Computed values

crystal, space group, theory, powder d_eff [pm/V], largest second-harmonic generation d coefficient for all-parallel polarisations [pm/V], Miller δ [pm/V]
La₂CuSbS₅, Ima2, r2SCAN, 11.0, 17.1, 0.017
CaSnO2S, P4mm, r2SCAN, 9.74, 14.3, 0.238